{"formula": "CsPb2InCl8", "sg": "P-1", "xc": "r²SCAN+rVV10", "unit cell volume [Å³]": 342.2, "number of formula units Z": 1}